compound; space group; case; theory; remark; work function [eV]
nickel arsenide Ni6As7; P-6m2; (0001) surface plane, NM calculation; DFT (r2SCAN); -; 5.13
zirconium antimonide Zr2Sb; I4/mmm; (110) surface plane, ZrSb termination above Zr; DFT (r2SCAN); -; 3.94
intermetallic Mg3Ga2Al; -; (010) slab, thickness ≈ 7 Å, indexed as {001} in the underlying tetragonal cell, Cd substituted for the outermost Mg; DFT-PBEsol; doubtful; 4.24
intermetallic RuPtNi2Al2; P4mm; (110) surface plane, 3.9 Å thick film; DFT (LDA); -; 4.91
hexagonal FeGe; -; (10-11) surface plane, Ge termination above FeGe; DFT (r2SCAN); -; 4.73
niobium telluride Nb5Te4; I4/m; (110) surface plane, 7.3 Å thick film; r2SCAN+SOC; -; 3.78
CaNiGe; P4/nmm; (100) surface, 12.4 Å film; HISS; -; 3.31
zirconium arsenide Zr3As2; -; (001) slab, t ≈ 10 Å, outermost Zr atoms replaced with Ti; HSEsol; doubtful; 3.84